DFT results

formula & symmetry & functional & result \\
\hline
SnP₂O₇ & P1̄ & DFT-r2SCAN & Δa/a0 in percent at a ΔV/V0 of 1% 0.23; percent change in lattice parameter b per 1% change in volume 0.32; relative change in cell parameter c (%) for a relative volume change of 1% 0.39 \\
AlGaAg₂Te₄ & I4̄ & r2SCAN+rVV10 & Δa/a0 in percent at a ΔV/V0 of 1% 0.31; relative change in cell parameter c (%) for a relative volume change of 1% 0.37 \\
MgNdSi₂ & I4₁/amd & DFT-r2SCAN & Δa/a0 in percent at a ΔV/V0 of 1% 0.37; relative change in cell parameter c (%) for a relative volume change of 1% 0.26 \\
MgCa₂P₂ & Cmc2₁ & DFT-r2SCAN & Δa/a0 in percent at a ΔV/V0 of 1% 0.22; percent change in lattice parameter b per 1% change in volume 0.29; relative change in cell parameter c (%) for a relative volume change of 1% 0.50 \\
AlCd₂AgO₄ & I4̄2m & DFT-r2SCAN & Δa/a0 in percent at a ΔV/V0 of 1% 0.06; relative change in cell parameter c (%) for a relative volume change of 1% 0.87 \\